NiRhY₃ (P2₁/m, monoclinic); GGA-PBEsol; cell volume (Z = 2) 221.8 Å³
ScCuGe2 (Cmcm); r²SCAN; volume of the unit cell (Z = 4) 271.8 Å³; volume per atom 16.99 Å³
Ga₆P₂BiSb₃ (P3m1, trigonal); GGA-PBEsol; volume of the unit cell 313.2 Å³; number of atoms in the cell 12
vanadium pentasulfide (Cmmm, orthorhombic); GGA-PBE; unit cell volume 307.5 Å³; number of formula units Z 2
monoclinic hafnium oxide (P2₁/c, monoclinic); GGA-PBE; conventional cell volume 141.8 Å³; number of formula units Z 4
GaFe₃Mo₃Ge (Pm, monoclinic); GGA-PBE; unit cell volume (8 atoms) 111.6 Å³; volume per atom 13.95 Å³
MgB₂C₂ (Pnnm, orthorhombic); MACE-MPA-0 (machine-learned potential); unit-cell volume (10 atoms) 91.36 Å³
TaRhSr₄O₈ (C2/m, monoclinic); r²SCAN; volume of the unit cell (28 atoms) 397.5 Å³
RuMn₂Nb₃ (P4/mmm, tetragonal); r²SCAN; volume of the unit cell (6 atoms) 88.38 Å³
Rb3LaPm2Te6 (C2/m); r²SCAN+rVV10; unit cell volume 937.4 Å³; number of atoms in the cell 24
Al₂CuAg₃ (P3m1, trigonal); EAM (force field); unit cell volume 97.73 Å³; number of formula units Z 1
MnNb₂P (I4̄, tetragonal); GGA-PBE; unit cell volume 475.2 Å³; number of atoms in the cell 32
Pt₃Mo (C2/m, monoclinic); GGA-PBEsol; unit cell volume 954.9 Å³; number of atoms in the cell 64
Ti₂LaBaO₅ (P4/mmm, tetragonal); MACE-MPA-0 (machine-learned potential); volume of the conventional unit cell 123.8 Å³; number of atoms in the cell 9
YFrTe₂ (P6₃/mmc, hexagonal); HSE; volume of the conventional unit cell (8 atoms) 322.4 Å³
SnSi₇ (Amm2, orthorhombic); GFN1-xTB (tight binding); cell volume 367.6 Å³; number of formula units Z 2; volume per atom 22.97 Å³
As₂OSe₂ (P1̄, triclinic); r²SCAN+rVV10; conventional cell volume (20 atoms) 439.0 Å³
HfSi2 (P21/m); PET-OMAD-S (machine-learned potential); conventional cell volume (Z = 2) 95.45 Å³; volume per atom 15.91 Å³
Mo₂TiCN₂ (Cm, monoclinic); TM; cell volume 119.8 Å³; number of formula units Z 2
GaNaTe₂ (I4̄2d, tetragonal); r²SCAN; unit cell volume 543.5 Å³; number of formula units Z 4
Th₄PNAs₂O₂ (Pm, monoclinic); GGA-PBEsol; volume of the conventional unit cell 211.1 Å³; number of atoms in the cell 10
La8CuMn7O24 (Pm-3m); r²SCAN+U; volume of the conventional unit cell (Z = 1) 472.4 Å³
rock-salt aluminum arsenide (Fm3̄m, cubic); DFT-LDA; unit cell volume 141.7 Å³; number of formula units Z 4; volume per atom 17.71 Å³
InRh₂Cr (I4/mmm, tetragonal); GGA-PBEsol; volume of the conventional unit cell (8 atoms) 117.4 Å³